{"compound": "Ba4Ga2O7", "space_group": "P21/c", "system": "neutral Ga vacancy, site 4e at 0.07 0.07 0.2, Ga-rich", "method": "r2SCAN meta-GGA", "unrelaxed defect formation energy [eV]": 9.23, "total magnetic moment change ΔM [μ_B]": 1}
{"compound": "Bi2O3", "space_group": "P-421c", "system": "neutral bismuth vacancy, under bismuth-rich conditions", "method": "r2SCAN meta-GGA", "unrelaxed defect formation energy [eV]": 8.14, "total magnetic moment change ΔM [μ_B]": 1}
{"compound": "FeSe2", "space_group": "Pa-3", "system": "neutral Se vacancy, Se-rich", "method": "r2SCAN meta-GGA", "unrelaxed defect formation energy [eV]": 3.16, "total magnetic moment change ΔM [μ_B]": 4}
{"compound": "SrIn", "space_group": "Fdd2", "system": "neutral strontium vacancy, Sr-rich growth, Wyckoff site 16b at x = 0.1, y = 0.33, z = 0.76", "method": "r2SCAN meta-GGA", "unrelaxed defect formation energy [eV]": 2.27}